First-principles data

Formula, Space group, System, Method, Result
C2/c Nb2O5(100) on Pca21 HfO2(210), -, -, r²SCAN+rVV10 with HSE06 band edges, valence offset (film less substrate) -0.22 eV; conduction offset (film less substrate) -2.16 eV
1T-nickel ditelluride, -, -, DFT-r2SCAN, density of states within about 0.2 eV of the Fermi level 0.506 states/eV per atom; mean Fermi velocity 5.723 10⁵ m/s
Cu2ZnSiSe4, Pmn21, "F on Se's site, site 2a at 0 0.35 0.87, in the growth that favours it most", r²SCAN with HSE06 band edges, formation energy with Fermi level in mid gap 1.90 eV
C4NbSiTi2, P3m1, -, HISS, density of states within about 0.2 eV of the Fermi level 0.397 states/eV per atom